Simulation summary

compound; symmetry; method; result
Sr2Pb; #62; DFT-r2SCAN; "unit cell volume 469.4 Å³; number of atoms in the cell 12"
VZn2Al; #123; DFT-r2SCAN; "unit cell volume 55.56 Å³; number of atoms in the cell 4"
InGa2YN4; #111; SevenNet-0 (machine-learned potential); "unit cell volume 115.7 Å³; number of formula units Z 1"
Ag6Mg2Ni3O8; #10; DFT-r2SCAN; "unit cell volume 230.5 Å³; number of formula units Z 1"